rhombohedral Np₃PuRb₄Se₈ in #166 was studied in r²SCAN+rVV10, where its nearest-neighbour Pu–Se distance equals 2.95 Å, its nearest-neighbour Np–Se distance equals 2.96 Å and its nearest-neighbour Rb–Se distance equals 3.43 Å.
MgGaAlGe in R3m was studied in r²SCAN, where its nearest-neighbour Ga–Ge distance equals 2.52 Å, its nearest-neighbour Al–Ge distance equals 2.59 Å and its nearest-neighbour Mg–Ga distance equals 2.85 Å.
Cu2MnO5 in P-1 was studied in r²SCAN+U, where its nearest-neighbour Mn–O distance equals 1.64 Å and its nearest-neighbour Cu–O distance equals 1.85 Å.
monoclinic MnRhS₄ in #14 was studied in r²SCAN, where its nearest-neighbour S–S distance equals 2.19 Å, its nearest-neighbour Mn–S distance equals 2.22 Å and its nearest-neighbour Rh–S distance equals 2.36 Å.
rhombohedral Na₄Sc₃Te₈U in #166 was studied in r²SCAN+rVV10, where its nearest-neighbour Sc–Te distance equals 2.96 Å, its nearest-neighbour Na–Te distance equals 3.10 Å and its nearest-neighbour U–Te distance equals 3.10 Å.
Within r²SCAN, Y2Ir3Si in P63/mmc is found to have a nearest-neighbour Ir–Si distance of 2.54 Å and a nearest-neighbour Y–Ir distance of 2.93 Å.
Within r²SCAN+U, delafossite copper(I) ferrite is found to have a nearest-neighbour Cu–O distance of 1.83 Å and a nearest-neighbour Fe–O distance of 2.03 Å.
Within r²SCAN+U, monoclinic MnMoO₆W in #7 is found to have a nearest-neighbour W–O distance of 1.88 Å, a nearest-neighbour Mo–O distance of 1.97 Å and a nearest-neighbour Mn–O distance of 2.10 Å.
rhombohedral C₃N₃OSc₈ in #166 was studied in r²SCAN, where its nearest-neighbour Sc–O distance equals 2.25 Å, its nearest-neighbour Sc–N distance equals 2.27 Å and its nearest-neighbour Sc–C distance equals 2.29 Å.
trigonal H₁₂Ir₂Sr₃ in #164 was studied in r²SCAN, where its nearest-neighbour Ir–H distance equals 1.66 Å and its nearest-neighbour Sr–H distance equals 2.58 Å.
Ag6Si2O7 in P2/c was studied in r²SCAN, where its nearest-neighbour Si–O distance equals 1.62 Å and its nearest-neighbour Ag–O distance equals 2.18 Å.
triclinic C₂₀H₂₀O₆ in #2 was studied in r²SCAN+rVV10, where its nearest-neighbour H–O distance equals 1.02 Å, its nearest-neighbour C–H distance equals 1.08 Å, its nearest-neighbour C–O distance equals 1.23 Å and its nearest-neighbour C–C distance equals 1.38 Å.
orthorhombic GeNiO₄Zn in #63 was studied in r²SCAN+U, where its nearest-neighbour Ge–O distance equals 1.74 Å, its nearest-neighbour Zn–O distance equals 1.90 Å and its nearest-neighbour Ni–O distance equals 2.04 Å.
Within r²SCAN+rVV10, monoclinic LiPb₂Se₄Y in #10 is found to have a nearest-neighbour Li–Se distance of 2.83 Å, a nearest-neighbour Y–Se distance of 2.84 Å and a nearest-neighbour Pb–Se distance of 3.05 Å.
Within r²SCAN, tetragonal CsMn₂P₂ in #139 is found to have a nearest-neighbour Mn–P distance of 2.38 Å and a nearest-neighbour Cs–P distance of 3.77 Å.
epsilon-HfH2 in I4/mmm was studied in r²SCAN, where its nearest-neighbour Hf–H distance equals 2.04 Å.
monoclinic Hf₂N₆Sc₃Ta in #12 was studied in r²SCAN, where its nearest-neighbour Hf–N distance equals 2.22 Å, its nearest-neighbour Ta–N distance equals 2.22 Å and its nearest-neighbour Sc–N distance equals 2.25 Å.
tetragonal CuMoPd₆ in #123 was studied in r²SCAN, where its nearest-neighbour Mo–Pd distance equals 2.71 Å, its nearest-neighbour Pd–Pd distance equals 2.71 Å and its nearest-neighbour Pd–Cu distance equals 2.75 Å.
Within r²SCAN, Rh4SnSi3 in Pm is found to have a nearest-neighbour Rh–Si distance of 2.38 Å and a nearest-neighbour Rh–Sn distance of 2.60 Å.
Within r²SCAN, orthorhombic FeNi in #62 is found to have a nearest-neighbour Fe–Ni distance of 2.42 Å.
Within r²SCAN, hexagonal Ni₂SbSn in #187 is found to have a nearest-neighbour Ni–Ni distance of 2.50 Å, a nearest-neighbour Ni–Sb distance of 2.60 Å and a nearest-neighbour Ni–Sn distance of 2.61 Å.
Within r²SCAN+rVV10, RbSCN in Pnma is found to have a nearest-neighbour C–N distance of 1.18 Å, a nearest-neighbour C–S distance of 1.63 Å and a nearest-neighbour Rb–N distance of 2.94 Å.
Within r²SCAN, YPd2Pt in P4/mmm is found to have a nearest-neighbour Pd–Pt distance of 2.89 Å and a nearest-neighbour Y–Pd distance of 2.89 Å.
Within r²SCAN, hexagonal B₂Ru₃Tm in #191 is found to have a nearest-neighbour Ru–B distance of 2.18 Å and a nearest-neighbour Tm–Tm distance of 3.01 Å.
Within r²SCAN, BaReH9 in Cmcm is found to have a nearest-neighbour Re–H distance of 1.65 Å and a nearest-neighbour Ba–H distance of 2.73 Å.